We ran SevenNet-l3i5 (machine-learned potential) on NdCoNi2B4 in Pm, No. 6 and found that its conventional cell volume is 84.96 Å³ and its number of formula units Z is 1.

We ran r²SCAN on Ca4ZnSe5 in I-4m2, No. 119 and found that its conventional cell volume (Z = 2) is 647.9 Å³.

When KIn3I8 in C2/m is calculated with r2SCAN+rVV10, the conventional cell volume (24 atoms) is 1112 Å³ and the volume per atom is 46.33 Å³.

When Ta3Nb3C2B4 in P-3m1 is calculated with GGA-PBEsol, the conventional cell volume is 139.0 Å³ and the number of formula units Z is 1.